crystal  symmetry  case  theory  remark  maximum zone-center phonon frequency (no LO-TO splitting) [cm^-1]
ordered In0.5Al0.5As0.25P0.75  R3m, rhombohedral  -  DFT (PBEsol)  without LO-TO splitting  435
MgTiZnGa  Pmmm, orthorhombic  -  HSEsol  without LO-TO splitting  334
V5Si  Cmmm  -  DFT (PBEsol)  without LO-TO splitting  393
B3 beryllium sulphide  -  +2% uniaxial strain along [001], other dimensions held  r2SCAN meta-GGA  without LO-TO splitting  541
ordered In0.5GaAl0.5O3  C2/c, monoclinic  -  r2SCAN meta-GGA  without LO-TO splitting  764
Hf2S (dihafnium sulfide)  P6_3/mmc, hexagonal  +1.5% biaxial strain in the (0001) plane, other dimensions held  HSE06 hybrid DFT  without LO-TO splitting  312
BaAuSeF  P4/nmm, tetragonal  -  DFT (PBEsol)  without LO-TO splitting  255
C6H12N2Te4Sn  C2/c, monoclinic  -  r²SCAN+rVV10  without LO-TO splitting  3129